Computed values

According to r2SCAN + SOC, SnHfMn$_2$O$_6$ [R3] has a magnetic anisotropy constant of -0.12 MJ/m³ and a magnetic anisotropy energy of -0.045 meV per magnetic atom.